{"compound": "Li2CaSi", "space_group": "F-43m, #216", "method": "LDA", "unit cell volume [Å³]": 294.5, "number of atoms in the cell": 16}
{"compound": "Pt2AsO6", "space_group": "P42/mnm, #136", "method": "r²SCAN", "unit cell volume (18 atoms) [Å³]": 193.1}
{"compound": "Cs24Pr7CrO24", "space_group": "Cm", "method": "PBEsol", "unit cell volume [Å³]": 3039, "number of atoms in the cell": 112}
{"compound": "Mg2Cu2SnSb", "space_group": "Pmn21, #31", "method": "PBEsol", "unit cell volume [Å³]": 232.3, "number of atoms in the cell": 12}
{"compound": "PbVO3Cl", "space_group": "Pnma, #62", "method": "r²SCAN", "unit cell volume [Å³]": 386.3, "number of formula units Z": 4}
{"compound": "LaAl2Ge2", "space_group": "P-3m1, #164", "method": "MACE-MPA-0 (machine-learned potential)", "unit cell volume (5 atoms) [Å³]": 113.4}
{"compound": "Mo3AsP2", "space_group": "P-6m2, #187", "method": "PET-OMat-S (machine-learned potential)", "unit cell volume [Å³]": 90.46, "number of atoms in the cell": 6}
{"compound": "PbSnI3", "space_group": "P-3m1, #164", "method": "r2SCAN+rVV10", "unit cell volume (10 atoms) [Å³]": 435.9}
{"compound": "In2V2O7", "space_group": "Fd-3m, #227", "method": "HSE06", "unit cell volume [Å³]": 943.4, "number of atoms in the cell": 88}
{"compound": "CaMgSn", "space_group": "Pnma, #62", "method": "r²SCAN", "unit cell volume [Å³]": 323.2, "number of atoms in the cell": 12}
{"compound": "face-centered cubic Ru", "method": "PBE", "unit cell volume (4 atoms) [Å³]": 55.59}
{"compound": "YAg2Hg", "space_group": "Pmmn, #59", "method": "r2SCAN+rVV10", "unit cell volume [Å³]": 163.8, "number of formula units Z": 2}